Calculated properties

BaSbO2Cl (Cmcm) by r2SCAN -> density of states effective mass for electrons 1.6 mₑ, N_C (300 K) 5.1e+19 per cm³, energy of the next conduction band above the lowest one 0.89 eV, m_h* 3.2 mₑ, m_h* (DOS) 6.0 mₑ, valence-band effective DOS at 300 K 3.7e+20 per cm³
KBeScSe3 (Cmcm) by r2SCAN -> density of states effective mass for electrons 1.1 mₑ, N_C (300 K) 2.9e+19 per cm³, energy of the next conduction band above the lowest one 0.15 eV, m_h* 0.55 mₑ, m_h* (DOS) 1.1 mₑ, valence-band effective DOS at 300 K 2.8e+19 per cm³
C2H6Cd3I6N2O2 (Pnnm) by r2SCAN+rVV10 -> density of states effective mass for electrons 3.3 mₑ, N_C (300 K) 1.5e+20 per cm³, energy of the next conduction band above the lowest one 0.00 eV, m_h* 0.82 mₑ, m_h* (DOS) 2.1 mₑ, valence-band effective DOS at 300 K 7.9e+19 per cm³
LiAcPuO5 (C2/c) by r2SCAN -> density of states effective mass for electrons 7.3 mₑ, N_C (300 K) 4.9e+20 per cm³, E(next same-spin CB) − E(lowest CB) 0.05 eV, m_h* (DOS) 22 mₑ, valence-band effective DOS at 300 K 2.6e+21 per cm³, spacing between the uppermost valence band and the next one of like spin 0.00 eV
PdGa2Br8 (C2/m) by r2SCAN+rVV10 -> density of states effective mass for electrons 11 mₑ, N_C (300 K) 8.6e+20 per cm³, energy of the next conduction band above the lowest one 1.93 eV, m_h* 7.5 mₑ, m_h* (DOS) 10 mₑ, valence-band effective DOS at 300 K 8.3e+20 per cm³
C20H15N3O2 (P-1) by r2SCAN+rVV10 -> density of states effective mass for electrons 10 mₑ, N_C (300 K) 8.1e+20 per cm³, energy of the next conduction band above the lowest one 0.07 eV, m_h* 3.5 mₑ, m_h* (DOS) 3.4 mₑ, valence-band effective DOS at 300 K 1.6e+20 per cm³
CsAgAl2Br8 (P-3) by r2SCAN+rVV10 -> density of states effective mass for electrons 0.37 mₑ, N_C (300 K) 5.6e+18 per cm³, energy of the next conduction band above the lowest one 1.41 eV, m_h* 4.4 mₑ, m_h* (DOS) 9.4 mₑ, valence-band effective DOS at 300 K 7.3e+20 per cm³
DyCo(CN)6·4H2O (Cmcm) by r2SCAN+rVV10 -> density of states effective mass for electrons 10 mₑ, N_C (300 K) 8.3e+20 per cm³, energy of the next conduction band above the lowest one 0.00 eV, m_h* 4.1 mₑ, m_h* (DOS) 6.8 mₑ, valence-band effective DOS at 300 K 4.4e+20 per cm³
BaSrZrS4 (I4mm) by r2SCAN+rVV10 -> density of states effective mass for electrons 0.95 mₑ, N_C (300 K) 2.3e+19 per cm³, energy of the next conduction band above the lowest one 0.98 eV, m_h* 0.91 mₑ, m_h* (DOS) 2.0 mₑ, valence-band effective DOS at 300 K 6.9e+19 per cm³
C7H7BrN2O (P2_1) by r2SCAN+rVV10 -> density of states effective mass for electrons 4.4 mₑ, N_C (300 K) 2.3e+20 per cm³, energy of the next conduction band above the lowest one 0.00 eV, m_h* 3.3 mₑ, m_h* (DOS) 4.6 mₑ, valence-band effective DOS at 300 K 2.5e+20 per cm³
Rb2TiCl4 (I4/mmm) by r2SCAN+U+rVV10 -> density of states effective mass for electrons 3.5 mₑ, N_C (300 K) 1.6e+20 per cm³, E(next same-spin CB) − E(lowest CB) 0.68 eV, m_h* 5.3 mₑ, m_h* (DOS) 6.6 mₑ, valence-band effective DOS at 300 K 4.2e+20 per cm³
Li2SrNbF8 (I-4) by r2SCAN -> density of states effective mass for electrons 7.2 mₑ, N_C (300 K) 4.8e+20 per cm³, E(next same-spin CB) − E(lowest CB) 0.80 eV, opposite-spin CB edge relative to the overall CB minimum 0.59 eV, m_h* (DOS) 25 mₑ, valence-band effective DOS at 300 K 3.1e+21 per cm³